Calculated properties

Formula, Space group, Theory, Remark, Total spin moment [μB/formula unit]
CoIrNiAl, "Pmmm, #47", PBEsol+SOC, another spin order may be lower, 1.40
Cu₂ZnTiTe₄, "Pmn2₁, #31", DFT (r2SCAN), -, 0.00
AgZn2AlTe4, I-42m, DFT (r2SCAN), -, 0.00
LaCe₃Ac₄N₈, "R3̄m, #166", DFT (r2SCAN), -, 1.86
Mg₃Al₂Se₆, "R3̄m, #166", DFT (r2SCAN), -, 0.00
HfTiMn₂Ir₂Al₂, "P4̄m2, #115", DFT (r2SCAN), -, 0.00
CaInVF6, P312, WC, -, 2.00
Lu₂Ni₂Pb, "I4₁/amd, #141", r2SCAN+rVV10, -, 0.00
InPaO₃, "Pm3̄m, #221", DFT (r2SCAN), -, 0.00
Fr₂CuCl₅, "P4/mmm, #123", DFT-PBEsol, "doubtful: the k-mesh, or the interpolation on it, may be too coarse; another spin order may be lower", 0.72
NaSrVO₄, "Cmcm, #63", DFT (r2SCAN), -, 0.00
LaCdScO₄, "Pnma, #62", DFT (r2SCAN), -, 0.00